First-principles data

Within r2SCAN+SOC, holes in S1 Se7 Zn8 (No. 216) is found to have a 300 K Seebeck coefficient when doped to 1e+18 carriers per cubic centimeter of 502 uV/K, a 300 K Seebeck coefficient when doped to 1e+19 carriers per cubic centimeter of 307 uV/K, a 300 K Seebeck coefficient when doped to 1e+20 carriers per cubic centimeter of 134 uV/K and a 300 K Seebeck coefficient when doped to 1e+21 carriers per cubic centimeter of 49 uV/K.

Holes in BaMg5Si3 (Cmcm) was studied in r2SCAN+SOC (remark: The undoped crystal's own electrons and holes change the coefficient by 10 μV/K or more up to 10¹⁹ per cm³ at 300 K, up to 10²⁰ at 600 K and up to 10²⁰ at 900 K, and the second set's often at heavier doping and lower temperature too. Those values, of which some even have their sign reversed, hang on the overlap, and on giving electrons and holes the same relaxation time. r2SCAN can close a real gap. HSE06 gives these bands a gap of 0.07 eV), where its 300 K Seebeck coefficient when doped to 1e+18 carriers per cubic centimeter equals 12 uV/K, its 300 K Seebeck coefficient when doped to 1e+19 carriers per cubic centimeter equals 47 uV/K, its 300 K Seebeck coefficient when doped to 1e+20 carriers per cubic centimeter equals 101 uV/K and its 300 K Seebeck coefficient when doped to 1e+21 carriers per cubic centimeter equals 31 uV/K.

Electrons in tetragonal CsAgCl2 was studied in r2SCAN+SOC, where its 300 K Seebeck coefficient when doped to 1e+18 carriers per cubic centimeter equals -366 uV/K, its 300 K Seebeck coefficient when doped to 1e+19 carriers per cubic centimeter equals -179 uV/K and its 300 K Seebeck coefficient when doped to 1e+20 carriers per cubic centimeter equals -52 uV/K.

Holes in Ag5 F2 O4 V1 (No. 38) was studied in HSE06+SOC, where its 300 K Seebeck coefficient when doped to 1e+18 carriers per cubic centimeter equals 678 uV/K, its 300 K Seebeck coefficient when doped to 1e+19 carriers per cubic centimeter equals 479 uV/K, its 300 K Seebeck coefficient when doped to 1e+20 carriers per cubic centimeter equals 280 uV/K and its 300 K Seebeck coefficient when doped to 1e+21 carriers per cubic centimeter equals 88 uV/K.